First-principles data

Calculations on orthorhombic YTaN$_{2}$ (Pnma, #62) with r²SCAN yield an optical reflectivity R at 450 nm of 36 %, an optical reflectivity R at 550 nm of 45 %, an optical reflectivity R at 633 nm of 50 % and an optical reflectivity R at 650 nm of 50 %.
Calculations on anatase titanium(IV) oxide (I4$_{1}$/amd, #141) with r²SCAN yield a direction-averaged coefficient of linear thermal expansion (CLTE) at 300 K of 6.1 ppm/°C, a mean coefficient of linear thermal expansion from 300 to 1000 K of 7.5 ppm/°C, a full-QHA average linear expansion coefficient α at 300 K of 6.4 ppm/°C, an average Gruneisen parameter at 300 K of 1.27, a thermal pressure coefficient γ$_{V}$ at 300 K of 3.4 MPa/K and a volumetric expansion from zero-point vibrations relative to the static lattice of 0.71 % of volume. Measurements on TiO2 (I41/amd) find a linear thermal expansion coefficient of 10.2 10⁻⁶/K (anatase, polycrystal). Measurements on TiO2 (phase not stated) find a Grüneisen parameter of 1.72.
With r²SCAN+rVV10, we obtain for cubic BaSnO$_{3}$(100) on top of NaCl-type NaH(100) a separation work of 1.50 J/m2, a minimum atom–atom distance between film and substrate of 1.77 angstrom and an interface dipole Δ of -0.04 eV.
Calculations on amorphous Ta51Si19Al15Ti15 oxide with r²SCAN (remark: a learned potential made the glass) yield a static dielectric constant ε$_{0}$ of 12.368.
Calculations on orthorhombic ordered Mg$_{0.5}$Zn$_{2.5}$Au (Immm, #71) with r²SCAN yield a volume of 17 A^3/atom.
Calculations on orthorhombic YPt$_{5}$Ge$_{2}$ (Immm, #71) with r²SCAN yield an electron occupation of the 4p subshell per germanium atom of 2.9 and a normalized first moment of the occupied Ge 4p projected density of states about E$_{F}$ of -5.06 eV.
With GGA-PBEsol, we obtain for triclinic PbBiAsS$_{5}$ (P$\bar{1}$, #2) a VRH shear modulus G of 17.11 GPa, an aggregate Young's modulus Y (VRH) of 41.86 GPa, a ν$_{H}$ of 0.223, a v$_{L}$ (polycrystal) of 2.925 km s⁻¹ and a shear sound speed (polycrystalline) of 1.747 km s⁻¹.
With r²SCAN, we obtain for hexagonal Ni$_{6}$Si$_{2}$P (P$\bar{6}$2m, #189) an imaginary part of the dielectric constant due to interband transitions at 0.5 eV of 8.0, an imaginary part of the dielectric constant due to interband transitions at 0.75 eV of 14, an imaginary part of the dielectric constant due to interband transitions at 1 eV of 22, an imaginary part of the dielectric constant due to interband transitions at 1.25 eV of 30, an imaginary part of the dielectric constant due to interband transitions at 1.5 eV of 37 and an imaginary part of the dielectric constant due to interband transitions at 2 eV of 24.